Computed values

Formula & Space group & Theory & Electronic heat capacity coefficient [mJ/(mol K²)] \\
\hline
ZrVC & C2/m & PBEsol+DMFT & 6.315 \\